| Crystal | Symmetry | Method | Elastic constant C44 [GPa] | Poisson's ratio (Hill average) |
|---|---|---|---|---|
| Mg<sub>3</sub>HgO<sub>4</sub> | P-6m2, #187 | PBEsol | 46.35 | 0.432 |